First-principles data

NpCrNa2O6 (P2_1/c) by r2SCAN+U → spin splitting between the valence band edges 1.11 eV, absolute difference between majority- and minority-spin CBM energies 0.08 eV
AmBa2K3O6 (C2/m) by r2SCAN meta-GGA → spin splitting between the valence band edges 0.93 eV, absolute difference between majority- and minority-spin CBM energies 1.65 eV
K2MgCrF6 (I4/mmm) by r2SCAN+U → spin splitting between the valence band edges 4.69 eV, absolute difference between majority- and minority-spin CBM energies 0.90 eV
PuKCs2Br5 (Cmc2_1) by r2SCAN+U → spin splitting between the valence band edges 3.89 eV, absolute difference between majority- and minority-spin CBM energies 0.32 eV
MnRbHP3O10 (C2/c) by r2SCAN+U → spin splitting between the valence band edges 0.96 eV, absolute difference between majority- and minority-spin CBM energies 2.61 eV
MgV4O20P4 (P1) by r2SCAN+U → spin splitting between the valence band edges 1.46 eV, absolute difference between majority- and minority-spin CBM energies 0.02 eV
CeRb2CsCl6 (P2_1/c) by r2SCAN+U → spin splitting between the valence band edges 2.24 eV, absolute difference between majority- and minority-spin CBM energies 0.83 eV
C18H6Mn3O12 (P2_1/c) by r2SCAN+rVV10 → spin splitting between the valence band edges 0.68 eV, absolute difference between majority- and minority-spin CBM energies 0.10 eV
U2CeK3Se6 (C2/m) by r2SCAN+rVV10 → spin splitting between the valence band edges 2.19 eV, absolute difference between majority- and minority-spin CBM energies 0.39 eV
cobaltoblödite (Na2Co(SO4)2·4H2O) by r2SCAN+U → spin splitting between the valence band edges 0.24 eV, absolute difference between majority- and minority-spin CBM energies 1.26 eV
Li2PaUO6 (R-3) by r2SCAN meta-GGA → spin splitting between the valence band edges 1.86 eV, absolute difference between majority- and minority-spin CBM energies 0.10 eV
NpLiS2 (I4_1/amd) by r2SCAN meta-GGA → spin splitting between the valence band edges 2.17 eV, absolute difference between majority- and minority-spin CBM energies 0.51 eV
GaFeMn2O6 (P1) by r2SCAN+U → spin splitting between the valence band edges 1.31 eV, absolute difference between majority- and minority-spin CBM energies 2.38 eV